We ran r²SCAN+rVV10 on ScPO$_{4}$·2H$_{2}$O [P2$_{1}$/c] and found that its total magnetic moment is 0.00 μB per formula unit. We ran optB86b-vdW on Tl$_{2}$Hg$_{2}$Te [R$\bar{3}$m] and found that its total magnetic moment is 0.00 μB per formula unit. We ran r²SCAN+rVV10 on N$_{2}$H$_{8}$WCl$_{6}$ [Fm$\bar{3}$m] and found that its total magnetic moment is 0.00 μB per formula unit. We ran DFT-PBEsol on Sm6TaO12 [R-3] (remark: another spin order may be lower) and found that its total magnetic moment is 29.00 μB per formula unit. When TaHfCrC$_{3}$ [Imm2] is calculated with DFT-r2SCAN (remark: another spin order may be lower), the total magnetic moment is 2.41 μB per formula unit. We ran r²SCAN+U+rVV10 on TiFeCsO$_{4}$ [F$\bar{4}$3m] and found that its total magnetic moment is 0.00 μB per formula unit. We ran optB88-vdW on CdCl2-type nickel dichloride (remark: in its own antiferromagnetic order) and found that its total magnetic moment is 0.00 μB per formula unit. We ran WC on VRb$_{2}$Br$_{5}$ [I4mm] (remark: another spin order may be lower) and found that its total magnetic moment is 2.0 μB per formula unit. We ran DFT (LDA) on Ti3MoRuCo [P4mm] and found that its total magnetic moment is 0.00 μB per formula unit. When Al$_{2}$IrNiCo$_{2}$Mn$_{2}$ [P$\bar{4}$m2] is calculated with DFT-r2SCAN, the total magnetic moment is 9.10 μB per formula unit. When Sr3NiSb2O9 [P-3m1] is calculated with HSE03 (remark: another spin order may be lower), the total magnetic moment is 2.00 μB per formula unit. We ran DFT-r2SCAN on ScY$_{3}$O$_{6}$ [Ia$\bar{3}$] and found that its total magnetic moment is 0.00 μB per formula unit. When Bi$_{8}$W$_{60}$Zr$_{8}$Cs [P4/mmm] is calculated with r²SCAN+rVV10, the total magnetic moment is 0.00 μB per formula unit. We ran r²SCAN+rVV10 on alpha-LiSiON and found that its total magnetic moment is 0.00 μB per formula unit. We ran DFT-r2SCAN on TaN (tantalum mononitride) [P$\bar{6}$2m] and found that its total magnetic moment is 0.00 μB per formula unit. When BaAg$_{3}$P$_{2}$O$_{8}$ [P$\bar{1}$] is calculated with DFT-r2SCAN (remark: the magnetic order is undecided), the total magnetic moment is 0.00 μB per formula unit.